Simulation summary

Task: estimate the r2SCAN result for the 237Np Mössbauer spectrum of K2Np3O8(SeO3)2 [P-1].
Answer: mean isomer shift δ with respect to NpAl2 -48 mm/s